| formula | symmetry | theory | result |
|---|---|---|---|
| Al2AsP | No. 115 | r²SCAN+rVV10 | cell volume 86.08 Å³; number of formula units Z 1; volume per atom 21.52 Å³ |
| Sb2Ti | No. 140 | vdW-DF2 | unit-cell volume 300.1 Å³; number of formula units Z 4; volume per atom 25.01 Å³ |
| HgSe2Zn | No. 160 | Stillinger-Weber (force field) | cell volume V (hexagonal axes, 12 atoms) 303.3 Å³; volume per atom 25.27 Å³ |
| Au2Te2Y5 | No. 64 | r²SCAN+rVV10 | volume of the unit cell (Z = 4) 966.2 Å³; volume per atom 26.84 Å³ |